Simulation summary

cubic PbSc3C in No. 221 by r2SCAN → E_above_hull 0.0 meV/atom, cohesive energy (E_coh) 5.32 eV/atom, total density of states (TDOS) at EF 0.51 per eV per atom, bare Sommerfeld coefficient 6.05 mJ/(mol K²), density 6.26 g/cm3, formation energy E_f calculated with spin–orbit coupling (SOC) -0.818 eV/atom